Computed values

| Crystal | Space group | Theory | Result |
|---|---|---|---|
| Sc₂O₃ (scandia) | P3̄m1 | PET-MAD-S 1.6 (machine-learned potential) | volume of the unit cell 55.08 Å³; number of atoms in the cell 5 |
| Zn4S3Se | P3m1 | PET-OMAD-S (machine-learned potential) | volume of the conventional unit cell 160.0 Å³; number of atoms in the cell 8 |
| BaGaSbO | P6₃mc | DFT-r2SCAN | conventional cell volume (8 atoms) 209.0 Å³ |
| wurtzite boron antimonide | - | PET-OMat-S+D3(BJ) (machine-learned potential) | cell volume 71.24 Å³; number of atoms in the cell 4 |